PdTaGe (P-6m2, no. 187)
functional: SCAN+rVV10
cell volume: 45.91 Å³
number of formula units Z: 1
volume per atom: 15.30 Å³

BaZnSbH (P3m1)
functional: r²SCAN
conventional cell volume (4 atoms): 94.23 Å³

chromium niobate (Cmmm, no. 65)
functional: GGA-PBEsol
volume of the unit cell: 127.6 Å³
number of formula units Z: 2

potassium metavanadate (Pbcm, no. 57)
functional: r2SCAN+U+rVV10
unit cell volume (20 atoms): 304.0 Å³

perovskite potassium zinc fluoride (Pm-3m, no. 221)
functional: r²SCAN
volume of the unit cell: 66.25 Å³
number of atoms in the cell: 5

LaCl2I (R-3m, no. 166)
functional: vdW-DF-cx
volume of the unit cell (hexagonal axes): 727.9 Å³
number of formula units Z: 6

Al4Ta4Si2C9 (P-3m1, no. 164)
functional: r²SCAN
unit-cell volume (19 atoms): 209.4 Å³

barium zinc oxysulfide (P3m1, no. 156)
functional: HSE
unit cell volume: 86.18 Å³
number of atoms in the cell: 4

sulfuryl chloride (Fdd2, no. 43)
functional: rev-vdW-DF2
conventional cell volume (Z = 8): 862.0 Å³

AlAg2Y (P63/mmc, no. 194)
functional: PET-OMat-S (machine-learned potential)
cell volume V (Z = 2): 167.0 Å³
volume per atom: 20.88 Å³

AgNiLa (P-62m, no. 189)
functional: PET-OMat-S (machine-learned potential)
volume of the unit cell: 189.5 Å³
number of formula units Z: 3
volume per atom: 21.06 Å³

TiV4Mo (F-43m)
functional: OFR2
unit cell volume (24 atoms): 340.6 Å³

hafnium silicate (R-3m, no. 166)
functional: DFT-LDA
cell volume V (hexagonal axes): 819.0 Å³
number of formula units Z: 6

TaTiTe4 (P2/m, no. 10)
functional: r2SCAN+D4
cell volume V: 167.1 Å³
number of formula units Z: 1

cadmium sulfide (Cmc21, no. 36)
functional: GGA-PBEsol
unit cell volume (8 atoms): 198.6 Å³

Hg2AsF (P-6m2)
functional: GGA-PBE
volume of the unit cell (Z = 1): 98.52 Å³

InScY2N4 (I4/mmm, no. 139)
functional: r²SCAN
unit cell volume (16 atoms): 215.5 Å³

Mo4WNb (Cmm2, no. 35)
functional: PET-OMAD-S (machine-learned potential)
cell volume (12 atoms): 188.6 Å³

Pb2GeSiO8 (C2/m, no. 12)
functional: r²SCAN
remark: doubtful
volume of the conventional unit cell: 268.4 Å³
number of formula units Z: 2

HfSrSb2Te2 (P4mm, no. 99)
functional: WC
unit cell volume (Z = 1): 166.0 Å³

PtPdMn2 (I4/mmm, no. 139)
functional: r²SCAN
conventional cell volume (8 atoms): 117.5 Å³

Ag3LaCa2 (Cmmm, no. 65)
functional: r²SCAN
unit cell volume (12 atoms): 309.7 Å³
volume per atom: 25.81 Å³

ZnPb3S2Se2 (P3m1, no. 156)
functional: vdW-DF
remark: doubtful: it relaxed to a cell whose proportions differ from the given one's by over 8%
volume of the conventional unit cell (8 atoms): 271.9 Å³

Al6YLu (P4/mmm, no. 123)
functional: GGA-PBEsol
conventional cell volume (8 atoms): 146.7 Å³
volume per atom: 18.33 Å³